Simulation summary

## Ca3Se2Te [P-3m1]
SOGGA results
electron band mass: 0.35 m0

## monoclinic Ba2MgB2S6 [C2/m]
PBEsol results
electron band mass: 0.65 m0

## tetragonal SiSe2 (silicon diselenide) [I-42d]
r²SCAN+rVV10 results
electron band mass: 0.60 m0

## K2ScGaBr6 [R-3]
r²SCAN+rVV10 results
electron band mass: 1.90 m0